First-principles data

## CuAsTe (space group P-3m1)
r2SCAN meta-GGA results
cell volume (6 atoms): 149.8 Å³

## GeSb2Te4 (space group I-4m2)
PET-MAD-S 1.6 (machine-learned potential) results
unit cell volume (Z = 2): 445.2 Å³
volume per atom: 31.80 Å³

## CaMgO2 (space group Fd-3m)
r²SCAN+U results
unit cell volume (64 atoms): 735.4 Å³

## Sr3CaRh4Sn4 (space group I4mm)
HISS results
volume of the conventional unit cell: 601.4 Å³
number of formula units Z: 2

## Ta4AlC3 (space group P63/mmc)
r²SCAN, at 300 K with vibrations results
unit cell volume: 205.1 Å³
number of atoms in the cell: 16

## SrCO3 (space group R3m)
HSE12s results
unit cell volume (hexagonal axes, Z = 3): 193.6 Å³

## HgZn4Se3Te2 (space group C2)
r2SCAN meta-GGA results
unit cell volume (20 atoms): 525.0 Å³

## Tl2CuAsO4 (space group P21/c)
r²SCAN+U results
volume of the conventional unit cell (Z = 4): 592.6 Å³

## Na7Co2O6 (space group C2/c)
r2SCAN meta-GGA results
unit cell volume (60 atoms): 835.8 Å³

## Ru2PtNiSi4 (space group Pm)
MACE-MPA-0 (machine-learned potential) results
volume of the unit cell (Z = 1): 110.4 Å³

## MgCN2 (space group R-3m)
DFT (PBE) results
cell volume V (hexagonal axes): 135.9 Å³
number of formula units Z: 3
volume per atom: 11.32 Å³

## Mg6InSn (space group P4/mmm)
optB88-vdW results
unit cell volume (Z = 1): 179.7 Å³
volume per atom: 22.47 Å³

## TaWN2 (space group Cm)
r2SCAN meta-GGA results
volume of the conventional unit cell: 197.9 Å³
number of formula units Z: 4
volume per atom: 12.37 Å³

## NiIr2Se4 (space group C2/m)
r2SCAN meta-GGA results
volume of the conventional unit cell (Z = 2): 255.6 Å³

## Pd3Pt9Al4 (space group Amm2)
EAM (force field) results
remark: doubtful
volume of the unit cell: 478.0 Å³
number of formula units Z: 2

## Na3GeTeSe2 (space group P21/c)
r²SCAN+rVV10 results
unit cell volume: 754.0 Å³
number of formula units Z: 4

## LiCaBi (space group Pnma)
PET-OMAD-S (machine-learned potential) results
conventional cell volume: 302.0 Å³
number of atoms in the cell: 12
volume per atom: 25.17 Å³

## Sr2Au3Ge (space group R-3m)
DFT (PBEsol) results
cell volume (hexagonal axes): 394.8 Å³
number of atoms in the cell: 18

## CdZnSi2P4 (space group I-4)
r²SCANh results
unit cell volume (16 atoms): 320.3 Å³

## Al2Ti5N8H2 (space group P-3m1)
r2SCAN meta-GGA results
cell volume V (Z = 1): 163.4 Å³

## Hf5CuSb3 (space group P63/mcm)
r2SCAN meta-GGA results
conventional cell volume: 360.9 Å³
number of atoms in the cell: 18

## MoSnSe4 (space group Pmmn)
rev-vdW-DF2 results
volume of the unit cell: 283.3 Å³
number of atoms in the cell: 12

## CaNi5 (space group P6/mmm)
r2SCAN meta-GGA results
volume of the conventional unit cell (6 atoms): 80.10 Å³
volume per atom: 13.35 Å³

## LiAgZn2 (space group Fm-3m)
N12 results
volume of the conventional unit cell: 235.9 Å³
number of formula units Z: 4
volume per atom: 14.74 Å³

## AlIn3C2O2 (space group P3m1)
DFT (PBEsol) results
cell volume: 121.9 Å³
number of atoms in the cell: 8

## TiNi3 (space group R-3m)
r2SCAN meta-GGA results
unit cell volume (hexagonal axes, Z = 15): 683.4 Å³

## In2SbBi (space group I-42d)
DFT-LDA results
volume of the unit cell (Z = 4): 561.9 Å³

## Sr3Zn6Sb5As (space group P31m)
PW91 results
unit cell volume (15 atoms): 407.6 Å³
volume per atom: 27.17 Å³

## PdAu2 (space group C2/m)
MACE-MPA-0 (machine-learned potential) results
unit cell volume: 205.4 Å³
number of atoms in the cell: 12
volume per atom: 17.12 Å³

## ZrCuSi (space group P4/nmm)
r2SCAN meta-GGA results
unit cell volume (Z = 2): 93.48 Å³
volume per atom: 15.58 Å³

## BeO (space group P63/m)
HSE06 hybrid DFT results
cell volume: 96.87 Å³
number of atoms in the cell: 12
volume per atom: 8.073 Å³

## WCrS2Se2 (space group P3m1)
rev-vdW-DF2 results
unit-cell volume: 110.1 Å³
number of atoms in the cell: 6